1. IrSi on a ZnS (001) substrate: r2SCAN with HSE06 band edges (remark: this method failed a lab check: a barrier's change between two contacts on one III–V crystal; this method failed a lab check: a barrier's change between two nitrides or other such compounds on Si or Ge) n-type Schottky barrier height 1.50 eV, p-type Schottky barrier height 1.86 eV